KZnB3O6 (space group No. 2), p-type transport
functional: HSE06 with spin–orbit coupling
thermoelectric power at 300 K and a carrier density of 1e+18 cm⁻³: 703 μV/K
thermoelectric power at 300 K and a carrier density of 1e+19 cm⁻³: 505 μV/K
thermoelectric power at 300 K and a carrier density of 1e+20 cm⁻³: 308 μV/K
thermoelectric power at 300 K and a carrier density of 1e+21 cm⁻³: 124 μV/K

YZnInSe3 (space group No. 63), electrons in the conduction band
functional: r2SCAN with spin–orbit coupling
thermoelectric power at 300 K and a carrier density of 1e+18 cm⁻³: -637 μV/K
thermoelectric power at 300 K and a carrier density of 1e+19 cm⁻³: -440 μV/K
thermoelectric power at 300 K and a carrier density of 1e+20 cm⁻³: -250 μV/K
thermoelectric power at 300 K and a carrier density of 1e+21 cm⁻³: -94 μV/K

cubic BaCl2, electrons in the conduction band
functional: r2SCAN with spin–orbit coupling
thermoelectric power at 300 K and a carrier density of 1e+18 cm⁻³: -585 μV/K
thermoelectric power at 300 K and a carrier density of 1e+19 cm⁻³: -388 μV/K
thermoelectric power at 300 K and a carrier density of 1e+20 cm⁻³: -199 μV/K
thermoelectric power at 300 K and a carrier density of 1e+21 cm⁻³: -66 μV/K

WTe2 (space group No. 187), electrons in the conduction band
functional: HSE06 with spin–orbit coupling
thermoelectric power at 300 K and a carrier density of 1e+18 cm⁻³: -537 μV/K
thermoelectric power at 300 K and a carrier density of 1e+19 cm⁻³: -343 μV/K
thermoelectric power at 300 K and a carrier density of 1e+20 cm⁻³: -176 μV/K
thermoelectric power at 300 K and a carrier density of 1e+21 cm⁻³: -62 μV/K